First-principles data

compound & symmetry & functional & unit cell volume [Å³] & number of atoms in the cell \\
\hline
Na3ScO2(N3)2 & C2/m & DFT (r2SCAN) & 579.8 & 48 \\